Calculated properties

* MAX-phase Ti2AlN (0001)/monoclinic Ga4GeO8 (20-1) interface: r²SCAN+rVV10 minimum interfacial distance 1.92 Å, dipole-induced potential shift at the interface -1.40 eV
* cubic LaPd3 (100)/rhombohedral KSmS2 (10-14) interface: r²SCAN+rVV10 minimum interfacial distance 2.70 Å, dipole-induced potential shift at the interface 1.27 eV
* hexagonal MnSb (10-10)/tetragonal BiOBr (001) interface: r²SCAN+rVV10 minimum interfacial distance 3.69 Å
* Fm-3m VN(100) on Im-3m Fe(100): r²SCAN+rVV10 minimum interfacial distance 1.92 Å, work function difference (VN minus Fe) -0.0676 eV
* face-centered cubic Ag (111)/orthorhombic La3TaO7 (110) interface: r²SCAN+rVV10 minimum interfacial distance 2.29 Å, dipole-induced potential shift at the interface 1.15 eV
* fcc Au (111)/β-TeO3 (01-12) interface, lattice match 4: r²SCAN+rVV10 minimum interfacial distance 2.13 Å, dipole-induced potential shift at the interface -3.85 eV
* C49 ZrSi2 (001)/rhombohedral LiNbO3 (11-20) interface: r²SCAN+rVV10 minimum interfacial distance 1.70 Å
* P43212 Y2Ge2O7(001) on P41212 SiO2(001): r²SCAN+rVV10 minimum interfacial distance 1.58 Å
* R-3m As(0001) on Cmcm La3TaO7(110): r²SCAN+rVV10 minimum interfacial distance 1.85 Å, dipole-induced potential shift at the interface 1.98 eV
* P63/mcm Sc5Ge3(10-11) on Pnma SnS(100): r²SCAN+rVV10 minimum interfacial distance 2.53 Å, dipole-induced potential shift at the interface -0.177 eV
* P-43m Cu3TaTe4(110) on Fd-3m ZnCr2O4(110): r²SCAN+rVV10 minimum interfacial distance 1.98 Å
* monoclinic TaAs2 (20-1)/triclinic HfZrO4 (101) [baddeleyite (-101)] interface: r²SCAN+rVV10 minimum interfacial distance 2.04 Å, dipole-induced potential shift at the interface 0.80 eV
* tetragonal ZrSiSe (001)/tetragonal AgYTe2 (001) interface: r²SCAN+rVV10 minimum interfacial distance 3.12 Å, dipole-induced potential shift at the interface 0.0812 eV
* tetragonal Zr3Te (110)/trigonal MgO2H2 (0001) interface: r²SCAN+rVV10 minimum interfacial distance 1.99 Å, dipole-induced potential shift at the interface 2.63 eV
* I4/mcm CuAl2(101) on I-42d AgInSe2(101): r²SCAN+rVV10 minimum interfacial distance 2.39 Å, dipole-induced potential shift at the interface -0.114 eV
* I-42d MgGeP2(001) on Pm-3m BaSnO3(100): r²SCAN+rVV10 minimum interfacial distance 1.67 Å